Simulation summary

Rb2Sr3Cl8 (rubidium strontium chloride) (C2/m) by PBEsol, at the ground state's structure -> estimated energy of the trivalent cerium 5d state below the bottom of the conduction band 1.90 eV
BaY2SiO3N2 (I4cm) by PBEsol, at the ground state's structure -> estimated energy of the trivalent cerium 5d state below the bottom of the conduction band 0.51 eV
yttrium pyrosilicate (Pnma) by r2SCAN+U, at the ground state's structure -> estimated energy of the trivalent cerium 5d state below the bottom of the conduction band 0.94 eV
LaYI4Br2 (C2) by r2SCAN+U, at the ground state's structure -> estimated energy of the trivalent cerium 5d state below the bottom of the conduction band 0.68 eV